First-principles data

Formula & Space group & Functional & Result \\
\hline
Pb3Zr2SnO9 & P3m1 & HSE06 & unit cell volume 215.2 Å³; number of atoms in the cell 15 \\
MgCd2ZnTe4 & Pmm2, No. 25 & r2SCAN & volume of the unit cell 265.0 Å³; number of formula units Z 1 \\
VCu2Bi & P4/mmm & r2SCAN+rVV10 & unit cell volume (Z = 4) 263.8 Å³ \\
TmZn & Pm-3m & MACE-MPA-0 (machine-learned potential) & unit cell volume (Z = 1) 43.47 Å³; volume per atom 21.73 Å³ \\